First-principles data

[PBEsol] copper indium selenide (CuInSe2) (R3m, no. 160), (11-20) facet, 4.1 Å thick film: calculated energy band gap = 1.28 eV [experiment: bulk CuInSe2 (chalcopyrite, I-42d): band gap 1.04 eV (300 K)]
[PBEsol] BiF6Zn (R-3, no. 148): mean atomic volume = 16.9 A^3/atom
[PBEsol] cubic rhenium(VI) oxide, under an applied pressure of 5 GPa: lowest optical phonon frequency at Γ (imaginary shown as negative) = 370.1 cm-1
[r²SCAN+rVV10] BeHfSe3 (Cmc21): lowest optical phonon frequency = 42 cm-1, highest zone-centre vibrational frequency including the LO shift = 531 cm-1, total hyperbolic bandwidth = 177 cm-1, wavenumber of the lowest infrared-active vibration = 79 cm-1
[PBE] dibarium nitride (Ba2N) (R-3m, no. 166), under an applied pressure of 2 GPa: D(E) averaged from about 0.2 eV below to about 0.2 eV above EF = 0.660 states/eV per atom, mean carrier speed at the Fermi energy = 2.815 10⁵ m/s
[r²SCAN] LiRhSr2 (Fm-3m, no. 225): ΔEf = -0.06 eV atom⁻¹
[r²SCAN+rVV10] CdCsNaSe2 (I-4m2, no. 119): magnetic moment = 0.00 Bohr magnetons per atom
[PBE] Gd3S6Sc (P21/m, no. 11): ΔEf = -2.04 eV atom⁻¹
[HSE06+D3] Rb2(NO2)Cl (Pmc21): calculated energy band gap = 4.28 eV
[r²SCAN, static, by perturbation theory] SnHPO3·H2O (P1, no. 1): powder average of the second-order non-linear coefficient d at zero frequency = 1.71 pm/V, largest static nonlinear optical coefficient d for parallel polarisations = 3.12 pm/V
[PW91] calcium dichloride (CaCl2) (Fm-3m, no. 225), sheared by +3.38% between the [110] and [001] axes: static εr = 11.0 [experiment: unstrained CaCl2 (deformed rutile, Pnnm): static permittivity 10.5]
[r²SCAN] Ba2BiSbO6 (C2/m): high-frequency dielectric constant ε∞ (r2SCAN) = 4.90
[PBEsol] rock-salt zinc monoxide: static εr = 25.4 [experiment: ZnO (P63mc): static permittivity 8.8 (298 K)]
[r²SCAN] copper(II) aluminate (CuAl2O4) (I41/amd, no. 141): calculated minimum direct band gap = 0.61 eV
[r²SCAN] AuBaBi (F-43m, no. 216): density ρ = 8.92 g/cm³, signed distance to the hull of all other phases (positive above) = 162 meV/atom, E_coh = 3.35 eV atom⁻¹, electronic DOS g(EF) = 0.02 per eV per atom
[r²SCAN] GaNb2V3 (R-3m, no. 166): ΔEf = -0.19 eV atom⁻¹